DFT results

SevenNet-l3i5 (machine-learned potential) run on YLuAl2O6 (space group P-3m1) finished: unit-cell volume (Z = 1) = 117.5 Å³
PBE+D3(BJ) run on Sb4S3Te3 (space group C2/m) finished: unit-cell volume = 564.5 Å³, number of formula units Z = 2
PBEsol run on Mg3PtPd8 (space group R-3m) finished: unit-cell volume (hexagonal axes, 36 atoms) = 600.4 Å³
rev-vdW-DF2 run on LuThTeBr5 (space group Pm) finished: unit-cell volume = 246.6 Å³, number of atoms in the cell = 8, volume per atom = 30.83 Å³
r2SCAN run on Lu3BiO6 (space group Ibca) finished: unit-cell volume (80 atoms) = 1176 Å³
PBE run on TmCuSn (space group P6_3mc) finished: unit-cell volume = 126.7 Å³, number of atoms in the cell = 6
PET-OMat-S (machine-learned potential) run on Al2O3 (space group R-3) finished: unit-cell volume (hexagonal axes) = 276.5 Å³, number of atoms in the cell = 30
r2SCAN+rVV10 run on MgGa2Te4 (space group I-4) finished: unit-cell volume (Z = 2) = 446.6 Å³